Calculated properties

[DFT (r2SCAN)] hexagonal ordered ScTe0.5Se0.5 (P-6m2, hexagonal): unscreened intraband plasma energy = 2.76 eV, lowest principal unscreened plasma frequency = 2.61 eV, lowest plasmon excitation energy = 8.12 eV, plasmonic FOM (−Re ε/Im ε) at 633 nm = 0.13, solar absorptance α_s (opaque) = 57 %, visible light transmittance of a 10 nm film = 65 %
[DFT (r2SCAN)] cubic ScPd2Bi (Fm-3m, cubic): unscreened intraband plasma energy = 3.40 eV, lowest plasmon excitation energy = 12.27 eV, plasmonic FOM (−Re ε/Im ε) at 633 nm = 0.39, solar absorptance α_s (opaque) = 46 %, visible light transmittance of a 10 nm film = 35 %, mean imaginary part of the interband dielectric function from 800 to 2500 nm = 30